Computed values

Task: estimate the DFT (r2SCAN) result for cubic IrBe5 [F-43m].
Answer: TDDFT absorption depth at 30.4 nm 35.2 nm, TDDFT absorption depth at 58.4 nm 10.3 nm, reflectance at a wavelength of 30.4 nm from time-dependent density functional theory 0.56 % and reflectance at a wavelength of 58.4 nm from time-dependent density functional theory 25.0 %